Simulation summary

NbPt8Ga2 in C2/m
functional: r2SCAN
unscreened free-carrier plasma energy ħω_p: 3.05 eV
unscreened plasma energy (minimum over polarisation directions): 2.81 eV
fraction of incident sunlight absorbed by an opaque specimen: 40 %
visible transmittance T_vis at a film thickness of 10 nm: 13 %
spectral width of the indefinite-permittivity range: 0.00 eV
⟨ε2^inter⟩ (800–2500 nm): 42

rhombohedral Sc4RuPd2In in R-3m, #166
functional: r2SCAN
unscreened free-carrier plasma energy ħω_p: 4.67 eV
unscreened plasma energy (minimum over polarisation directions): 4.57 eV
lowest-energy plasmon: 12.21 eV
fraction of incident sunlight absorbed by an opaque specimen: 42 %
visible transmittance T_vis at a film thickness of 10 nm: 36 %
spectral width of the indefinite-permittivity range: 0.00 eV

DyPdIn in P-62m
functional: r2SCAN
unscreened free-carrier plasma energy ħω_p: 3.81 eV
unscreened plasma energy (minimum over polarisation directions): 3.00 eV
fraction of incident sunlight absorbed by an opaque specimen: 45 %
visible transmittance T_vis at a film thickness of 10 nm: 27 %
⟨ε2^inter⟩ (800–2500 nm): 27

Sc4OsCu2Ga in R-3m
functional: r2SCAN
unscreened free-carrier plasma energy ħω_p: 3.94 eV
unscreened plasma energy (minimum over polarisation directions): 3.52 eV
lowest-energy plasmon: 13.57 eV
fraction of incident sunlight absorbed by an opaque specimen: 46 %
visible transmittance T_vis at a film thickness of 10 nm: 31 %
spectral width of the indefinite-permittivity range: 0.00 eV